Computed values

In experiments on Al2O3 (R-3c), the linear thermal expansion coefficient is 8.5 10⁻⁶/K (cutting-tool ceramic). In experiments on Al2O3 (phase not stated), the linear thermal expansion coefficient is 7.8 10⁻⁶/K (in the basal plane, 273 to 1200 K), the linear thermal expansion coefficient is 7.7 10⁻⁶/K (powder, along c, 293 to 773 K, high-temperature XRD), the Grüneisen parameter is 1.32 (300 K) and the heat capacity is 77.5 J/(mol K) (298 K). At the PBEsol level, alumina (Al2O3) (R-3) shows a lowest optical phonon frequency at Γ (imaginary shown as negative) of 277.3 cm⁻¹, a mean linear thermal expansivity at 300 K of 5.503 ppm/K, a CTE perpendicular to c at 300 K of 5.657 ppm/K, a linear expansion coefficient α_∥c at 300 K of 5.197 ppm/K, an average Grüneisen parameter at 300 K of 1.081 and a heat capacity at 300 K under constant pressure of 81.20 J/(mol K).
At the r2SCAN level, Ga3As2Sb (P3m1) shows a lowest optical phonon frequency at Γ (imaginary shown as negative) of 44.02 cm⁻¹, a mean linear thermal expansivity at 300 K of 6.522 ppm/K, a CTE perpendicular to c at 300 K of 6.667 ppm/K, a linear expansion coefficient α_∥c at 300 K of 6.232 ppm/K, an average Grüneisen parameter at 300 K of 0.794 and a heat capacity at 300 K under constant pressure of 141.24 J/(mol K).
According to PBEsol, GeSi5 (Imm2) has a lowest optical phonon frequency at Γ (imaginary shown as negative) of 113.1 cm⁻¹, a mean linear thermal expansivity at 300 K of 2.861 ppm/K, an average Grüneisen parameter at 300 K of 0.462, a heat capacity at 300 K under constant pressure of 123.12 J/(mol K) and an absolute entropy at 298.15 K of 129.78 J/(mol K).
At the PBEsol level, MgMoCu2 (P4/mmm) shows a lowest optical phonon frequency at Γ (imaginary shown as negative) of 140.7 cm⁻¹, a mean linear thermal expansivity at 300 K of 14.38 ppm/K, an average Grüneisen parameter at 300 K of 2.038, a heat capacity at 300 K under constant pressure of 96.64 J/(mol K) and an absolute entropy at 298.15 K of 127.44 J/(mol K).
According to PBEsol, BaGaAs (P3m1) has a lowest optical phonon frequency at Γ (imaginary shown as negative) of 108.6 cm⁻¹, a mean linear thermal expansivity at 300 K of 16.21 ppm/K, an average Grüneisen parameter at 300 K of 1.414, a heat capacity at 300 K under constant pressure of 74.25 J/(mol K) and an absolute entropy at 298.15 K of 127.83 J/(mol K).
According to PBEsol, ZrGeTe (P4/nmm) has a lowest optical phonon frequency at Γ (imaginary shown as negative) of 94.08 cm⁻¹, a mean linear thermal expansivity at 300 K of 10.72 ppm/K, an average Grüneisen parameter at 300 K of 1.710, a heat capacity at 300 K under constant pressure of 72.36 J/(mol K) and an absolute entropy at 298.15 K of 101.58 J/(mol K).
According to PET-OMAD-S (machine-learned potential), MgY3N (Pm-3m) has a lowest optical phonon frequency at Γ (imaginary shown as negative) of 123.5 cm⁻¹, a mean linear thermal expansivity at 300 K of 11.30 ppm/K, an average Grüneisen parameter at 300 K of 1.494, a heat capacity at 300 K under constant pressure of 116.25 J/(mol K) and an absolute entropy at 298.15 K of 153.80 J/(mol K).
At the r2SCAN level, TiNiSi-type TiPtGe shows a lowest optical phonon frequency at Γ (imaginary shown as negative) of 54.44 cm⁻¹, a mean linear thermal expansivity at 300 K of 9.595 ppm/K, an average Grüneisen parameter at 300 K of 2.133, a heat capacity at 300 K under constant pressure of 71.97 J/(mol K) and an absolute entropy at 298.15 K of 98.49 J/(mol K).